Simulation summary

r²SCAN with HSE06 band edges run on GeAs2O4 in P2_1/c, Cl dopant on an O site (Cl_O), site 4e at 0.46 0.11 0.75, in the growth that favours it most (remark: further charges may be stable) finished: defect formation energy at mid-gap = 1.49 eV
r²SCAN+rVV10 run on Pb2ZnO2I2 in C2/m finished: m_e* = 0.45 m_0
r2SCAN run on AlSb in P4_2/mnm, carriers: holes, per-atom: 0.05 finished: r2SCAN-calculated critical temperature for superconductivity at a hole doping level of 0.05 per atom = 0.0 K, superconducting critical temperature T_c at a hole doping of 0.05 per atom (anisotropic theory, r2SCAN) = 0.0 K, λ (r2SCAN, 0.05 holes/atom) = 0.30, r2SCAN logarithmically averaged phonon energy ħω_log at a doping of 0.05 holes per atom = 13.2 meV
PBEsol run on Zr4AsN2S in P-6m2, neutral N interstitial, 32-atom cell finished: electronic DOS in a window of about ±0.4 eV centered on the Fermi energy = 0.379 states/eV per atom